Calculated properties

YZrNi2 (P21/m, monoclinic) by r2SCAN -> 4d orbital population per Y atom (occupied states) 2.2, centre of gravity of the occupied Y 4d states with respect to the Fermi energy -1.91 eV, 4d orbital population per Zr atom (occupied states) 3.2, centre of gravity of the occupied Zr 4d states with respect to the Fermi energy -2.31 eV, 3d orbital population per Ni atom (occupied states) 8.8, centre of gravity of the occupied Ni 3d states with respect to the Fermi energy -2.08 eV
Mg15Sn (P-6m2, hexagonal) by r2SCAN -> 5s orbital population per Sn atom (occupied states) 1.9, centre of gravity of the occupied Sn 5s states with respect to the Fermi energy -7.50 eV, 5p orbital population per Sn atom (occupied states) 4.1, centre of gravity of the occupied Sn 5p states with respect to the Fermi energy -2.96 eV
HfZr2Ir3 (Immm, orthorhombic) by r2SCAN -> 5d orbital population per Hf atom (occupied states) 3.0, centre of gravity of the occupied Hf 5d states with respect to the Fermi energy -3.53 eV, 4d orbital population per Zr atom (occupied states) 2.9, centre of gravity of the occupied Zr 4d states with respect to the Fermi energy -2.69 eV, 5d orbital population per Ir atom (occupied states) 8.0, centre of gravity of the occupied Ir 5d states with respect to the Fermi energy -3.15 eV
AgBi3O6 (P2/m, monoclinic) by r2SCAN -> 4d orbital population per Ag atom (occupied states) 9.1, barycentre of the filled part of the Ag 4d band referenced to the valence band edge Ev -4.67 eV, 6s orbital population per Bi atom (occupied states) 1.8, barycentre of the filled part of the Bi 6s band referenced to the valence band edge Ev -8.47 eV, 6p orbital population per Bi atom (occupied states) 1.3, barycentre of the filled part of the Bi 6p band referenced to the valence band edge Ev -3.75 eV
CaVTeO6 (P-31c, trigonal) by r2SCAN -> 2p orbital population per O atom (occupied states) 5.0, barycentre of the filled part of the O 2p band referenced to the valence band edge Ev -3.97 eV
Zr4C2BiSb (P-6m2) by r2SCAN -> 4d orbital population per Zr atom (occupied states) 3.0, 2p orbital population per C atom (occupied states) 3.3, centre of gravity of the occupied C 2p states with respect to the Fermi energy -3.37 eV, 6s orbital population per Bi atom (occupied states) 1.7, centre of gravity of the occupied Bi 6s states with respect to the Fermi energy -11.61 eV, 6p orbital population per Bi atom (occupied states) 3.5
BaMg11Ag (C2/m) by r2SCAN -> 5p orbital population per Ba atom (occupied states) 6.0, centre of gravity of the occupied Ba 5p states with respect to the Fermi energy -13.65 eV, 4d orbital population per Ag atom (occupied states) 9.9, centre of gravity of the occupied Ag 4d states with respect to the Fermi energy -5.14 eV
Ba6Ge2O (P21/c) by r2SCAN -> 5p orbital population per Ba atom (occupied states) 5.9, barycentre of the filled part of the Ba 5p band referenced to the valence band edge Ev -14.40 eV, 4s orbital population per Ge atom (occupied states) 1.8, barycentre of the filled part of the Ge 4s band referenced to the valence band edge Ev -7.49 eV, 4p orbital population per Ge atom (occupied states) 4.2, barycentre of the filled part of the Ge 4p band referenced to the valence band edge Ev -1.29 eV
Sr2LaNi9 (R-3m, rhombohedral) by r2SCAN -> 5d orbital population per La atom (occupied states) 2.5, centre of gravity of the occupied La 5d states with respect to the Fermi energy -2.93 eV, 4f orbital population per La atom (occupied states) 0.3, centre of gravity of the occupied La 4f states with respect to the Fermi energy -1.89 eV, 3d orbital population per Ni atom (occupied states) 8.9, centre of gravity of the occupied Ni 3d states with respect to the Fermi energy -1.74 eV
La4PtTe2S (P2/m, monoclinic) by r2SCAN+rVV10 -> 5s orbital population per Te atom (occupied states) 1.6, centre of gravity of the occupied Te 5s states with respect to the Fermi energy -11.82 eV, 5p orbital population per Te atom (occupied states) 4.4, centre of gravity of the occupied Te 5p states with respect to the Fermi energy -3.49 eV, 3p orbital population per S atom (occupied states) 4.6, centre of gravity of the occupied S 3p states with respect to the Fermi energy -4.44 eV
C4H6N4O3S2 (P-1, triclinic) by r2SCAN+rVV10 -> 2p orbital population per N atom (occupied states) 3.7, barycentre of the filled part of the N 2p band referenced to the valence band edge Ev -4.54 eV, 3p orbital population per S atom (occupied states) 2.7, barycentre of the filled part of the S 3p band referenced to the valence band edge Ev -4.62 eV
K3Gd3P4S16 (C2/c, monoclinic) by r2SCAN+rVV10 -> 3p orbital population per S atom (occupied states) 4.6, barycentre of the filled part of the S 3p band referenced to the valence band edge Ev -2.16 eV
SrScAs (I4/mmm) by r2SCAN+rVV10 -> 3d orbital population per Sc atom (occupied states) 1.9, centre of gravity of the occupied Sc 3d states with respect to the Fermi energy -1.67 eV, 4s orbital population per As atom (occupied states) 1.7, centre of gravity of the occupied As 4s states with respect to the Fermi energy -11.32 eV, 4p orbital population per As atom (occupied states) 4.5, centre of gravity of the occupied As 4p states with respect to the Fermi energy -3.31 eV
Y2CoRhAl (Imm2, orthorhombic) by r2SCAN -> 3p orbital population per Al atom (occupied states) 2.3, centre of gravity of the occupied Al 3p states with respect to the Fermi energy -2.78 eV
HfFe6Ge6 (P6/mmm, hexagonal) by r2SCAN -> 4p orbital population per Ge atom (occupied states) 3.0, centre of gravity of the occupied Ge 4p states with respect to the Fermi energy -4.20 eV
Y4MgCu5 (P4/mmm, tetragonal) by r2SCAN -> 4d orbital population per Y atom (occupied states) 2.3, centre of gravity of the occupied Y 4d states with respect to the Fermi energy -2.02 eV, 3d orbital population per Cu atom (occupied states) 9.7, centre of gravity of the occupied Cu 3d states with respect to the Fermi energy -3.15 eV
Cs2Ga2O(BO3)2 (P21/c, monoclinic) by r2SCAN -> 5p orbital population per Cs atom (occupied states) 5.9, barycentre of the filled part of the Cs 5p band referenced to the valence band edge Ev -6.34 eV, 4s orbital population per Ga atom (occupied states) 0.5, barycentre of the filled part of the Ga 4s band referenced to the valence band edge Ev -6.02 eV, 4p orbital population per Ga atom (occupied states) 0.8, barycentre of the filled part of the Ga 4p band referenced to the valence band edge Ev -3.68 eV
Li2PaUO6 (R-3, rhombohedral) by r2SCAN -> 5f orbital population per U atom (occupied states) 2.6, barycentre of the filled part of the U 5f band referenced to the valence band edge Ev -2.06 eV, 2p orbital population per O atom (occupied states) 4.7, barycentre of the filled part of the O 2p band referenced to the valence band edge Ev -3.66 eV
RaLa2Cr2TiO9 (Cmmm, orthorhombic) by r2SCAN+U -> 3d orbital population per Ti atom (occupied states) 1.9, barycentre of the filled part of the Ti 3d band referenced to the valence band edge Ev -4.14 eV, 2p orbital population per O atom (occupied states) 5.0, barycentre of the filled part of the O 2p band referenced to the valence band edge Ev -3.11 eV
LiSrPuCl6 (P-31c) by r2SCAN+U -> 6d orbital population per Pu atom (occupied states) 1.8, 5f orbital population per Pu atom (occupied states) 5.2, barycentre of the filled part of the Pu 5f band referenced to the valence band edge Ev -0.55 eV, 3p orbital population per Cl atom (occupied states) 5.6, barycentre of the filled part of the Cl 3p band referenced to the valence band edge Ev -2.74 eV
La6Sn2TeSe3 (C2/m, monoclinic) by r2SCAN+rVV10 -> 4p orbital population per Se atom (occupied states) 4.5, centre of gravity of the occupied Se 4p states with respect to the Fermi energy -4.12 eV
Ba3In2Al (P21/c) by r2SCAN -> 3p orbital population per Al atom (occupied states) 2.8, centre of gravity of the occupied Al 3p states with respect to the Fermi energy -1.50 eV
Ba5PtAs2O (Cmc21) by r2SCAN+rVV10 -> 5p orbital population per Ba atom (occupied states) 5.9, barycentre of the filled part of the Ba 5p band referenced to the valence band edge Ev -13.12 eV, 5d orbital population per Pt atom (occupied states) 9.6, barycentre of the filled part of the Pt 5d band referenced to the valence band edge Ev -2.22 eV, 4s orbital population per As atom (occupied states) 1.8, barycentre of the filled part of the As 4s band referenced to the valence band edge Ev -8.89 eV
Ti2Au3Al (P2/m, monoclinic) by r2SCAN -> 3d orbital population per Ti atom (occupied states) 2.9, centre of gravity of the occupied Ti 3d states with respect to the Fermi energy -1.84 eV, 5d orbital population per Au atom (occupied states) 9.6, centre of gravity of the occupied Au 5d states with respect to the Fermi energy -5.46 eV, 3p orbital population per Al atom (occupied states) 2.6, centre of gravity of the occupied Al 3p states with respect to the Fermi energy -4.41 eV